Simulation summary

CaYCuZn [F-43m] | DFT-r2SCAN | convex hull distance ΔE_hull: 73 meV atom⁻¹ | cohesive energy Ec: 3.08 eV/atom | total DOS at the Fermi energy: 0.66 per eV per atom | Sommerfeld constant without mass enhancement: 6.20 mJ/(mol K²) | crystallographic density Dx: 4.85 g cm⁻³
Mg3PtAu [Fmmm] | DFT-r2SCAN | convex hull distance ΔE_hull: 37 meV atom⁻¹ | cohesive energy Ec: 3.50 eV/atom | total DOS at the Fermi energy: 0.34 per eV per atom | Sommerfeld constant without mass enhancement: 4.05 mJ/(mol K²) | crystallographic density Dx: 8.36 g cm⁻³ | ΔEf with SOC: -0.644 eV/atom
LaOs2 [P63/mmc] | DFT-r2SCAN | convex hull distance ΔE_hull: 55 meV atom⁻¹ | cohesive energy Ec: 6.78 eV/atom | total DOS at the Fermi energy: 0.95 per eV per atom | Sommerfeld constant without mass enhancement: 6.72 mJ/(mol K²) | crystallographic density Dx: 15 g cm⁻³ | ΔEf with SOC: -0.082 eV/atom
Sc7AsS5 [Cmcm] | DFT-r2SCAN | convex hull distance ΔE_hull: 9 meV atom⁻¹ | cohesive energy Ec: 5.41 eV/atom | total DOS at the Fermi energy: 0.50 per eV per atom | Sommerfeld constant without mass enhancement: 15.5 mJ/(mol K²) | crystallographic density Dx: 3.81 g cm⁻³